DFT results

crystal & symmetry & theory & remark & result \\
\hline
cubic Ga$_{8}$As$_{7}$P & F$\bar{4}$3m & r2SCAN + spin-orbit coupling & - & Seebeck coefficient at zero doping and T = 600 K -572 uV/K; Seebeck coefficient at zero doping and T = 900 K -357 uV/K \\
orthorhombic SnO & Cmce & r2SCAN + spin-orbit coupling & - & Seebeck tensor component S$_{aa}$ at 900 K without doping -790 uV/K; intrinsic Seebeck coefficient along the b axis at 900 K -943 uV/K; undoped c-axis Seebeck coefficient at 900 K 187 uV/K \\
stannite ZnCu$_{2}$GeS$_{4}$ & I$\bar{4}$2m & r2SCAN + spin-orbit coupling & The undoped crystal's own electrons and holes change the coefficient by 10 μV/K or more up to 10¹⁹ per cm³ at 900 K, and the second set's often at heavier doping and lower temperature too. Those values hang on the gap, and on giving electrons and holes the same relaxation time. r2SCAN usually makes a gap too narrow. HSE06 gives these bands a gap of 1.64 eV & Seebeck tensor component S$_{aa}$ at 600 K without doping -392 uV/K; Seebeck tensor component S$_{aa}$ at 900 K without doping -256 uV/K; undoped c-axis Seebeck coefficient at 600 K -371 uV/K; undoped c-axis Seebeck coefficient at 900 K -213 uV/K \\
monoclinic Sr$_{5}$As$_{2}$P$_{6}$ & C2/m & HSE06 + spin-orbit coupling & - & Seebeck coefficient at zero doping and T = 900 K -429 uV/K \\
rhombohedral ScLiS$_{2}$ & R$\bar{3}$m & r2SCAN + spin-orbit coupling & - & Seebeck tensor component S$_{aa}$ at 900 K without doping -226 uV/K; undoped c-axis Seebeck coefficient at 900 K -177 uV/K \\
chalcopyrite CdGeP$_{2}$ & I$\bar{4}$2d & HSE06 + spin-orbit coupling & - & Seebeck coefficient at zero doping and T = 900 K -474 uV/K \\
L12 Al$_{3}$Sc & - & r2SCAN + spin-orbit coupling & The undoped crystal's own electrons and holes change the coefficient by 10 μV/K or more up to 10²¹ per cm³ at 300 K, up to 10²¹ at 600 K and up to 10²¹ at 900 K, and the second set's often at heavier doping and lower temperature too. Those values hang on the overlap, and on giving electrons and holes the same relaxation time. r2SCAN can close a real gap. HSE06 gives these bands no gap & Seebeck coefficient at zero doping and T = 300 K 1 uV/K; Seebeck coefficient at zero doping and T = 600 K 2 uV/K; Seebeck coefficient at zero doping and T = 900 K 2 uV/K \\
ZnGaAlTe2Se2 & P1 & r2SCAN + spin-orbit coupling & - & intrinsic Seebeck coefficient along the direction of highest electrical conductivity at 900 K 68 uV/K; Seebeck coefficient α without doping (second most conductive axis, T = 900 K) -305 uV/K; Seebeck coeff. (intrinsic, 3rd most conductive direction, 900 K) -612 uV/K \\